SrBi₂S₆ (P3̄1m) was studied in hybrid DFT (HSE06), where its energy of formation equals -0.26 eV/atom.